{"formula": "In4P3Sb", "sg": "P3m1", "xc": "DFT (PBE)", "unit-cell volume [Å³]": 230.3, "number of formula units Z": 1}